(001)-oriented Na$_{3}$NbSe$_{4}$ surface (space group I$\bar{4}$3m), 14.7 Å thick film by TASK -> surface ionization potential (IP) 6.15 eV
CrRuFeGa (space group F$\bar{4}$3m) by DFT-r2SCAN -> calculated density 9.120 g/cm^3, mean nearest-neighbour distance 2.545 Å, a 5.876 Å, mean bond length between the Ga site and its 8 nearest neighbours 2.545 Å
CeMn2SnO6 (space group R3) by r2SCAN+U -> occupation n_5d per Ce atom 1.5, Ce 5d-band center vs. VBM (occupied states) -4.13 eV, occupation n_4f per Ce atom 0.9, Ce 4f-band center vs. VBM (occupied states) -2.22 eV, occupation n_3d per Mn atom 5.2, Mn 3d-band center vs. VBM (occupied states) -2.40 eV
La$_{2}$RhGe$_{3}$ (space group Pmm2) by DFT-r2SCAN -> interband contribution to ε$_{2}$ at 0.5 eV 54, interband contribution to ε$_{2}$ at 0.75 eV 38, interband contribution to ε$_{2}$ at 1 eV 30, interband contribution to ε$_{2}$ at 1.25 eV 25, interband contribution to ε$_{2}$ at 1.5 eV 19, interband contribution to ε$_{2}$ at 2 eV 19
Ca$_{2}$PbF$_{8}$ (space group C2/m) by DFT-r2SCAN -> mean Bader atomic volume of calcium 11.6 Å³, mean Bader atomic volume of lead 12.7 Å³, mean Bader atomic volume of fluorine 15.2 Å³
AgRuF$_{5}$ (space group C2/c) by DFT-r2SCAN -> m$_{e}$*[001] 15 m₀
Y$_{2}$MgTe$_{4}$ (space group C2/m), at 300 kelvin by r2SCAN+rVV10 -> intragrain lattice thermal conductivity along a for a grain size of 100 nm 1.2 W/mK, intragrain lattice thermal conductivity along b for a grain size of 100 nm 2.2 W/mK, grain-interior phonon thermal conductivity parallel to c at 100 nm grain size 1.5 W/mK
Al$_{3}$NP$_{2}$ (space group Imm2) by DFT-r2SCAN -> computed lowest direct band-gap energy E$_{dir}$ 0.686 eV
Sr$_{3}$Si$_{4}$ (space group P4$_{2}$/mnm) by DFT-r2SCAN -> distance to the convex hull 20 meV/atom, E$_{coh}$ 3.91 eV atom⁻¹, calculated density 3.28 g/cm^3
CrRh4CuGa2 (space group P4/mmm) by DFT-r2SCAN -> K$_{0}$ 214 GPa
FeCo$_{2}$Ni$_{9}$ (space group P4/mmm), at 8 GPa by HSEsol -> density of states within about 0.4 eV of the Fermi energy 0.288 states/eV per atom, spin polarisation in the vicinity of the Fermi level -25.36 %, highest spin magnetic moment among all atomic sites 3.414 μ_B
CoVO$_{4}$ (space group Cmcm) by DFT-r2SCAN -> K$_{0}$ 123 GPa